## HfSSe (space group P3m1), neutral Se vacancy, 27-atom cell, from the pure elements
SevenNet-0+D3(BJ) (machine-learned potential) results
ΔEf: 2.69 eV

## hexagonal ZrMoS4 (space group No. 187), V_S^{0} (next to 3 Mo), 24-atom cell, from the pure elements
PET-MAD-S 1.6 (machine-learned potential) results
remark: doubtful: it includes the strain energy of another functional's geometry
ΔEf: 3.31 eV

## monoclinic double perovskite Sr2MnTeO6, V_O^{0}, O-rich
r2SCAN+U results
ΔEf: 3.74 eV

## trigonal ordered ZnS0.5Se0.5 (space group No. 156), V_S^{0}, 36-atom cell, from the pure elements
PBEsol+D3(BJ) results
remark: doubtful: it includes the strain energy of another functional's geometry
ΔEf: 4.17 eV

## Ga13C2 (space group R-3m), neutral Ga vacancy (next to 6 Ga), 30-atom cell, Ga-rich
PET-OMat-S (machine-learned potential) results
ΔEf: 1.53 eV

## trigonal PbGeSi4 (space group No. 156), V_Si^{0} (site 2 of 4), 24-atom cell, from the pure elements
TPSS results
remark: doubtful: it includes the strain energy of another functional's geometry
ΔEf: -0.45 eV

## triclinic AlCu (space group No. 2), V_Al^{0} (next to 3 Al and 8 Cu), 30-atom cell, Al-rich
LAK results
remark: doubtful: it includes the strain energy of another functional's geometry
ΔEf: 1.56 eV

## RbNiCl3 (space group P63/mmc), neutral Ni vacancy, 30-atom cell, from the pure elements
GGA-PBEsol results
remark: doubtful
ΔEf: 1.65 eV

## InAl3Sb4 (space group Pmm2), neutral Li interstitial, 32-atom cell, from the pure elements
GGA-PBE results
remark: doubtful
ΔEf: -0.05 eV

## ReSTe (space group I-4m2), neutral S vacancy, 24-atom cell, from the pure elements
SevenNet-l3i5 (machine-learned potential) results
ΔEf: 2.23 eV

## paramelaconite (Cu4O3), O_i^{0}, 28-atom cell, Cu-rich
GGA-PBE results
ΔEf: 1.09 eV

## monoclinic ordered AlP0.5As0.5 (space group No. 6), V_Al^{0} (site 2 of 6), 24-atom cell, from the pure elements
PET-OMat-S (machine-learned potential) results
remark: doubtful: the cell, or its vacuum, may be too small for this result
ΔEf: 3.21 eV

## Ag3In2BiO6 (space group C2/m), neutral Ag vacancy (site 2 of 2), 36-atom cell, from the pure elements
DFT-LDA results
remark: doubtful: it includes the strain energy of another functional's geometry
ΔEf: 1.21 eV

## hexagonal RuNiAl6 (space group No. 187), Ni_Al^{0} (next to 7 Al, 1 Ni and 3 Ru), 32-atom cell, from the pure elements
r²SCAN results
remark: doubtful: it includes the strain energy of another functional's geometry
ΔEf: -1.05 eV

## monoclinic MgTiTa2O8 (space group No. 3), O_i^{0}, 24-atom cell, from the pure elements
r²SCAN results
ΔEf: 2.02 eV

## tetragonal MgCdSiSe4 (space group No. 82), V_Cd^{0}, Cd-rich
r2SCAN+rVV10 results
ΔEf: 3.18 eV